According to HSE, TaPd6Au5 [Cmmm] has a calculated E_g of 0.00 eV. According to r2SCAN+rVV10, Ag₃Br₂Cl₄ [No. 12] has a calculated E_g^dir of 0.50 eV. According to r²SCAN, ZrV₆P₄ (zirconium vanadium phosphide) [No. 187] has a lightness in the CIE L*a*b* color space of 79, an a* value of 1, a CIE 1976 b* coordinate of 2 and a CIELAB chroma C* of 2. At the r²SCAN level, Cu₂GaAlS₄ (copper gallium aluminum sulfide) [No. 82] shows a maximum phonon frequency of 469 cm⁻¹, a highest long-wavelength LO phonon frequency ω_LO of 469 cm⁻¹, an average phonon frequency ⟨ω⟩ of 235 cm⁻¹, a Debye temperature Θ_D based on the mean phonon frequency ⟨ω⟩ of 450 K, a width of the widest forbidden frequency range between phonon bands of 48 cm⁻¹ and a zero-point vibrational energy of 43.7 meV atom⁻¹. According to r²SCAN, a (1 0 1)-oriented surface of BiAl₂S₄ (bismuth aluminum sulfide) [No. 126] (terminated by half a layer of S, with half a layer of Al, half a layer of S, S, Al, S and Bi beneath) has a displacement of surface sulfur atoms away from the middle of the slab of -0.21 Å. According to GGA-PBEsol, Ta3NbAu [Cm] has a v_L (polycrystal) of 4.289 km/s, an isotropic aggregate V_S of 2.025 km/s and a Debye characteristic temperature from elastic data of 261.3 K. According to r²SCAN, Ti₂Pt₂InSb (titanium platinum indium antimonide) [No. 122] has a 1D u_rms(Ti) at 0 K of 0.041 Å, a 1D u_rms(Pt) at 0 K of 0.029 Å, a 1D u_rms(In) at 0 K of 0.034 Å and a 1D u_rms(Sb) at 0 K of 0.033 Å. According to r²SCAN, K₂NiP₂ (potassium nickel phosphide) [No. 63] has a first-order pressure coefficient of the electronic gap of -56.4 meV/GPa, a calculated band gap volume deformation potential of 1.51 eV, a calculated dE_g^dir/d ln V of 0.50 eV and a bulk modulus B of 26.7 GPa.